First-principles data

r²SCAN gives OsPr3O7 (Cmcm) an antiferromagnetic ordering temperature in the absence of 4f moments of 50 K, a mean-field ordering temperature excluding 4f moments of 211 K and a Curie–Weiss temperature excluding 4f moments of -195 K.